Calculations on VNiRh6 (space group I4/mmm) with DFT-r2SCAN yield a states at the Fermi level of 1.11 per eV per atom.

With r²SCAN shifted to the HSE06 gap, we obtain for BaIrSbO6 (space group #149) a calculated onset above band gap of 0.12 eV, an onset of direct absorption at 10 per μm of 1.77 eV and an efficiency of an ideal solar cell 0.5 μm thick by direct absorption of 23.0 %.

Calculations on Ho2NiAs2 (holmium nickel arsenide) (space group #194) with DFT-r2SCAN yield a nearest neighbours (Ni–As) of 2.34 Å and a nearest neighbours (Ho–As) of 2.87 Å.

Calculations on AgPbF6 (space group P-1) with DFT-HSE06 yield a calculated band gap of 0.0 eV.